| Compound | Symmetry | Functional | Result |
|---|---|---|---|
| Sn2SiGeO8 | Immm | SevenNet-l3i5 (machine-learned potential) | cell volume 255.6 Å³; number of atoms in the cell 24 |
| HfSSe | P-6m2 | PBE+D3(BJ) | cell volume (6 atoms) 136.5 Å³ |